DFT results

With r2SCAN, we obtain for hexagonal ZrO (P6̄2m) (remark: may be too low, without LO-TO splitting) a high-frequency edge of the phonon DOS of 533 cm^-1.